- Sc3AlN4 (C2/m), -0.75% biaxial strain in the (001) plane: r2SCAN meta-GGA energy relative to the unstrained cell 1.959 meV/atom, mean in-plane stress, positive in tension -3.675 GPa
- FeCo2Rh (C2/m): PET-OMat-S (machine-learned potential) formation energy 0.05 eV per atom
- LaYBiTe (R3m), (11-20)-oriented surface, 9.0 Å film: PET-MAD-S 1.6 (machine-learned potential) surface energy 0.88 J/m²
- Sc2Zr3Ru2 (C2/m): r2SCAN meta-GGA quadrupole coupling size (Ru) 46.9 MHz, highest NQR line (Ru) 13.1 MHz